Calculated properties

formula & space group & theory & result \\
\hline
monoclinic YCrMoN4 & Cm & DFT (r2SCAN) & conventional cell volume 197.8 Å³; number of atoms in the cell 14; volume per atom 14.13 Å³ \\
Mg2HgO3 & P2/m & MACE-MPA-0 (machine-learned potential) & conventional cell volume 139.7 Å³; number of formula units Z 2 \\
rhombohedral Ba8IrPt3 & R-3m & r2SCAN+rVV10 & conventional cell volume (hexagonal axes, 36 atoms) 1574 Å³ \\
monoclinic ordered In0.75Al0.25P0.75As0.25 & Cm & r2SCAN+D3(BJ) & conventional cell volume (16 atoms) 393.6 Å³; volume per atom 24.60 Å³ \\
RuSe2 & Pnnm & PBE+D3(BJ) & conventional cell volume (6 atoms) 108.8 Å³; volume per atom 18.14 Å³ \\
tetragonal ordered In0.5Ga0.5As & P4/mmm & PW91 & conventional cell volume 90.49 Å³; number of atoms in the cell 4 \\
monoclinic Rb2LaLuTe4 & P2/m & SevenNet-0 (machine-learned potential) & conventional cell volume (Z = 1) 315.0 Å³ \\
BaTlO3 & Pm-3m & DFT (LDA) & conventional cell volume 75.52 Å³; number of atoms in the cell 5; volume per atom 15.10 Å³ \\
rhombohedral ordered Sn0.5Ge0.25Si0.25 & R3m & DFT-PBEsol & conventional cell volume (hexagonal axes, 12 atoms) 332.1 Å³; volume per atom 27.67 Å³ \\
cubic Sc3ZrON3 & Pm-3m & DFT-PBEsol & conventional cell volume (8 atoms) 89.52 Å³ \\
Ca3HoPd4 & P4/mmm & DFT (r2SCAN) & conventional cell volume (Z = 1) 171.5 Å³ \\
orthorhombic Cs2Li2MgZnS4 & C222 & PBEsol+D3(BJ) & conventional cell volume 439.4 Å³; number of formula units Z 2 \\